We ran MACE-MPA-0 (machine-learned potential) on ZrNiSi2 in Pmn21, no. 31 and found that its unit-cell volume is 114.3 Å³ and its number of atoms in the cell is 8. We ran EAM (force field) on Co3PdNi4 in C2/m, no. 12 and found that its cell volume V is 185.0 Å³ and its number of formula units Z is 2. When Sn2Sb2Se5 in Cm, no. 8 is calculated with BEEF-vdW, the unit-cell volume (18 atoms) is 547.7 Å³ and the volume per atom is 30.43 Å³. When Cs3PdCl5 in P4/mbm, no. 127 is calculated with r2SCAN+rVV10, the unit cell volume is 610.2 Å³, the number of formula units Z is 2 and the volume per atom is 33.90 Å³.